| crystal | symmetry | method | remark | result |
|---|---|---|---|---|
| Bi2OS2 | Cmc21 | r2SCAN + spin-orbit coupling | The undoped crystal's own electrons and holes change the coefficient by 10 μV/K or more up to 10¹⁸ per cm³ at 900 K, and the second set's often at heavier doping and lower temperature too. Those values hang on the gap, and on giving electrons and holes the same relaxation time. r2SCAN usually makes a gap too narrow. HSE06 gives these bands a gap of 1.29 eV | undoped conductivity over relaxation time (a, 600 K) 0.00026 ×10¹⁸ per Ω m s; undoped conductivity over relaxation time (a, 900 K) 0.012 ×10¹⁸ per Ω m s; undoped conductivity over relaxation time (b, 600 K) 0.00031 ×10¹⁸ per Ω m s; undoped conductivity over relaxation time (b, 900 K) 0.014 ×10¹⁸ per Ω m s; undoped conductivity over relaxation time (c, 600 K) 0.00017 ×10¹⁸ per Ω m s; undoped conductivity over relaxation time (c, 900 K) 0.0077 ×10¹⁸ per Ω m s |
| Pd$_2$BaP$_4$ | No. 139 | r2SCAN + spin-orbit coupling | The undoped crystal's own electrons and holes change the coefficient by 10 μV/K or more up to 10²¹ per cm³ at 300 K, up to 10²¹ at 600 K and up to 10²¹ at 900 K, and the second set's often at heavier doping and lower temperature too. Those values hang on the overlap, and on giving electrons and holes the same relaxation time. r2SCAN can close a real gap. HSE06 gives these bands no gap | undoped conductivity over relaxation time (300 K) 170 ×10¹⁸ per Ω m s; undoped conductivity over relaxation time (600 K) 170 ×10¹⁸ per Ω m s; undoped conductivity over relaxation time (900 K) 180 ×10¹⁸ per Ω m s |
| Sb$_2$Te$_2$Se | No. 160 | HSE06 + spin-orbit coupling | - | undoped conductivity over relaxation time (300 K) 0.0035 ×10¹⁸ per Ω m s; undoped conductivity over relaxation time (600 K) 0.19 ×10¹⁸ per Ω m s; undoped conductivity over relaxation time (900 K) 1.1 ×10¹⁸ per Ω m s |
| Ca3Ga2As4 | Pnnm | HSE06 + spin-orbit coupling | - | undoped conductivity over relaxation time (600 K) 0.0012 ×10¹⁸ per Ω m s; undoped conductivity over relaxation time (900 K) 0.033 ×10¹⁸ per Ω m s |